crystal	symmetry	method	result
BaCuF5	No. 74	r2SCAN meta-GGA	average QTAIM charge of Ba 1.77 e; average QTAIM charge of Cu 1.77 e; average QTAIM charge of F -0.71 e
Cs2Rb3AuP2	No. 194	r²SCAN+rVV10	average QTAIM charge of Cs 0.65 e; average QTAIM charge of Rb 0.73 e; average QTAIM charge of Au -0.72 e; average QTAIM charge of P -1.37 e
La2Ir4Ga3Sb	No. 115	r2SCAN meta-GGA	average QTAIM charge of La 1.67 e; average QTAIM charge of Ir -1.26 e; average QTAIM charge of Ga 0.45 e; average QTAIM charge of Sb 0.37 e
Fe9Ir3B4	Pm	r2SCAN meta-GGA	average QTAIM charge of Fe 0.46 e; average QTAIM charge of Ir -0.70 e; average QTAIM charge of B -0.52 e
Ti3AuC2	No. 194	r2SCAN meta-GGA	average QTAIM charge of Ti 1.66 e; average QTAIM charge of Au -1.10 e; average QTAIM charge of C -1.94 e
Mg4SnSi	R-3m	r2SCAN meta-GGA	average QTAIM charge of Mg 1.54 e; average QTAIM charge of Sn -3.04 e; average QTAIM charge of Si -3.11 e
AgInCr4Se8	No. 216	r2SCAN meta-GGA	average QTAIM charge of Ag 0.35 e; average QTAIM charge of In 1.16 e; average QTAIM charge of Cr 1.27 e; average QTAIM charge of Se -0.82 e
C5H5AgO4	No. 15	r²SCAN+rVV10	average QTAIM charge of Ag 0.68 e; average QTAIM charge of H 0.08 e; average QTAIM charge of C 0.75 e; average QTAIM charge of O -1.21 e